HSE06, with r²SCAN's spin-orbit correction gives tetragonal TlAl3As4 in I-42m, no. 121 (wavelength: 630, thickness: 600, diameter: 10, bias: 0.5, gap: HSE06, bands: semilocal) a theoretical photodiode band gap of 1.54 eV. HSE06, with r²SCAN's spin-orbit correction predicts that monoclinic Na2ZnGeO4 in Pc, no. 7 has a theoretical photodiode band gap of 4.56 eV.